{"compound": "MgAgIn3Bi4", "space_group": "No. 215", "method": "r2SCAN+rVV10", "mass per unit volume [g/cm^3]": 7.16, "E_hull (compound itself excluded from the hull) [meV per atom]": 81, "cohesive energy per atom [eV per atom]": 2.58, "density of states at the Fermi level [per eV per atom]": 0.07}
{"compound": "Ca3SbBO3", "space_group": "No. 194", "system": "Si_B, in the growth that favours it most", "method": "r2SCAN with HSE06 band edges", "formation energy for E_F in the middle of the band gap [eV]": 1.63}
{"compound": "MgBeO2", "space_group": "No. 33", "method": "DFT-r2SCAN", "powder SHG coefficient [pm/V]": 0.45, "d_max for E(2ω) ∥ E(ω) [pm/V]": 0.98, "Miller's delta [pm/V]": 0.068}
{"compound": "BaPdZnSi2", "space_group": "No. 119", "method": "DFT-r2SCAN", "main component V_zz of the EFG tensor at Si [×10²¹ V/m²]": 2.00, "(V_xx − V_yy)/V_zz at the Si site": 0.11}
{"compound": "HgMnS2", "space_group": "No. 166", "method": "DFT-r2SCAN", "computed VBM–CBM gap [eV]": 0.2}
{"compound": "Sr2Bi4Ti5O18", "space_group": "No. 1", "method": "DFT-r2SCAN", "hull distance [meV per atom]": 3, "cohesive energy per atom [eV per atom]": 5.70, "mass per unit volume [g/cm^3]": 6.94, "formation energy per atom including spin-orbit coupling [eV per atom]": -2.622}
{"compound": "MgRuCo2C", "space_group": "P4/mmm", "system": "-1.5% biaxial strain in the (001) plane", "method": "DFT-r2SCAN", "DOS near E_F (about ±0.2 eV) [states/eV per atom]": 0.581, "spin polarization near E_F [%]": -76.67, "largest on-site spin moment [μ_B]": 1.154}
{"compound": "FeNi8Ga3", "space_group": "Immm", "method": "DFT-r2SCAN", "E_form [eV per atom]": -0.3}